Simulation summary

Within r²SCAN+rVV10, tetragonal strontium orthotitanate (001)/tetragonal tin dioxide (100) is found to have a W$_{sep}$ of 0.941 J/m^2, a minimum interfacial distance of 1.94 Å and an interfacial dipole energy of -2.43 eV.

Within r²SCAN, Ge2 K3 O7 Sc1 in P6$_3$/mmc is found to have a DOS effective mass m$_d$* of the conduction band of 0.56 mₑ, a conduction band effective density of states N$_c$ at room temperature of 1e+19 per cm³, a splitting between the lowest and second-lowest conduction bands of 0.50 eV, a hole effective mass of 2.4 mₑ, a hole DOS mass m$_{dh}$ of 4.1 mₑ and a valence band effective density of states N$_v$ at room temperature of 2.1e+20 per cm³.